Computed values

Q: What does r²SCAN give for BeGeP4SnZn [Ama2, orthorhombic]?
A: The volume of the conventional unit cell (32 atoms) is 638.6 Å³.

Q: What does r²SCAN give for the Ti-Zn-In compound Ti3Zn2In [P4/mmm, tetragonal]?
A: The volume of the conventional unit cell is 98.65 Å³, the number of formula units Z is 1 and the volume per atom is 16.44 Å³.

Q: What does SevenNet-l3i5 (machine-learned potential) give for CuPt-ordered In0.5Ga0.5Sb?
A: The volume of the conventional unit cell (hexagonal axes) is 399.8 Å³ and the number of atoms in the cell is 12.

Q: What does rev-vdW-DF2 give for the Sr-Ag-Ga-Zn compound SrAg2GaZn [Imm2, orthorhombic]?
A: The volume of the conventional unit cell is 219.3 Å³ and the number of formula units Z is 2.

Q: What does r2SCAN+rVV10 give for Na2S3 [C2/c]?
A: The volume of the conventional unit cell is 421.6 Å³, the number of atoms in the cell is 20 and the volume per atom is 21.08 Å³.

Q: What does revPBE give for CdHfO7Si2 [C2, monoclinic]?
A: The volume of the conventional unit cell is 280.4 Å³ and the number of formula units Z is 2.

Q: What does N12 give for strontium scandium niobium oxide (Sr2ScNbO6) [Fm-3m, cubic]?
A: The volume of the conventional unit cell is 518.4 Å³ and the number of atoms in the cell is 40.

Task: estimate the r2SCAN+D3(BJ) result for C2H4FNS [P-1, triclinic] (remark: doubtful: two programs disagree under rev-vdW-DF2).
Answer: volume of the conventional unit cell (Z = 2) 196.1 Å³

Q: What does r²SCAN give for the Y-Mg-Cu-Ga compound Y3Mg3Cu2Ga [P-62m, hexagonal]?
A: The volume of the conventional unit cell is 196.8 Å³ and the number of formula units Z is 1.

Task: estimate the PBEsol result for the Mg-Sc-Ir-Pb compound MgScIrPb [F-43m, cubic].
Answer: volume of the conventional unit cell (16 atoms) 291.0 Å³ and volume per atom 18.19 Å³

Task: estimate the r²SCAN result for V5Cr3 [P4/mmm].
Answer: volume of the conventional unit cell 99.42 Å³ and number of atoms in the cell 8

Q: What does r²SCAN give for NaLaSi2O6 [P4/mmm]?
A: The volume of the conventional unit cell (10 atoms) is 95.37 Å³.

Task: estimate the r²SCAN result for palladium gallium arsenide (PdGa26As27) [F-43m, cubic].
Answer: volume of the conventional unit cell 4912 Å³, number of formula units Z 4 and volume per atom 22.74 Å³

Q: What does PBEsol give for Li3SbO4 [P-43n]?
A: The volume of the conventional unit cell is 175.5 Å³ and the number of atoms in the cell is 16.

Task: estimate the HSE06 result for Ba24O48SW7 [Fm-3m, cubic].
Answer: volume of the conventional unit cell (320 atoms) 5405 Å³ and volume per atom 16.89 Å³

Q: What does r²SCAN give for sodium sulfide (Na2S2) [Immm, orthorhombic]?
A: The volume of the conventional unit cell (8 atoms) is 186.9 Å³ and the volume per atom is 23.36 Å³.

Q: What does r²SCAN give for SrCoMnN2 [C2/m]?
A: The volume of the conventional unit cell is 313.6 Å³ and the number of atoms in the cell is 20.

Q: What does r2SCAN+rVV10 give for Cu3S2TaTe2 [Cmm2, orthorhombic]?
A: The volume of the conventional unit cell (Z = 2) is 366.6 Å³ and the volume per atom is 22.91 Å³.

Task: estimate the r²SCAN result for CaO4S [P-3, trigonal].
Answer: volume of the conventional unit cell (12 atoms) 201.7 Å³

Q: What does r2SCAN+D4 give for Br2Li4Se [R3m, rhombohedral]?
A: The volume of the conventional unit cell (hexagonal axes, Z = 3) is 452.6 Å³.

Task: estimate the r2SCAN+rVV10 result for AgSbTe [C2/m, monoclinic].
Answer: volume of the conventional unit cell (12 atoms) 334.3 Å³

Q: What does PBE give for silver copper sulfide (AgCuS2) [P21/c, monoclinic]?
A: The volume of the conventional unit cell (Z = 2) is 157.7 Å³ and the volume per atom is 19.71 Å³.

Q: What does r2SCAN+rVV10 give for massicot (OPb)?
A: The volume of the conventional unit cell is 153.7 Å³, the number of atoms in the cell is 8 and the volume per atom is 19.21 Å³.

Q: What does MACE-MPA-0 (machine-learned potential) give for GaLaOSSe [P21/m, monoclinic]?
A: The volume of the conventional unit cell is 394.3 Å³ and the number of atoms in the cell is 20.

Q: What does PET-MAD-S 1.6 (machine-learned potential) give for technetium nitride (TcN) [Pm-3m, cubic]?
A: The volume of the conventional unit cell (Z = 3) is 65.75 Å³ and the volume per atom is 10.96 Å³.

Q: What does r²SCAN give for CsO3Rb2Sb [P213, cubic]?
A: The volume of the conventional unit cell is 686.3 Å³ and the number of atoms in the cell is 28.

Task: estimate the r2SCAN+rVV10 result for barium iron oxide (BaFe3O6) [Cmcm, orthorhombic].
Answer: volume of the conventional unit cell (Z = 4) 568.0 Å³

Task: estimate the r²SCAN result for the Li-Sc-V-Sn compound Li2ScVSn2 [P-3m1, trigonal].
Answer: volume of the conventional unit cell 111.5 Å³ and number of formula units Z 1

Task: estimate the PET-OMat-S+D3(BJ) (machine-learned potential) result for CsKLa2O4 [P-6m2].
Answer: volume of the conventional unit cell (8 atoms) 157.6 Å³ and volume per atom 19.70 Å³

Q: What does r²SCAN give for fluorite-type H2Sc [Fm-3m, cubic]?
A: The volume of the conventional unit cell (12 atoms) is 108.6 Å³.

Q: What does HSE06 give for FrLuTe2 [P63/mmc]?
A: The volume of the conventional unit cell is 314.2 Å³ and the number of atoms in the cell is 8.

Task: estimate the PBEsol result for the W-Ru-Co compound W2RuCo [P4/mmm, tetragonal].
Answer: volume of the conventional unit cell (4 atoms) 54.70 Å³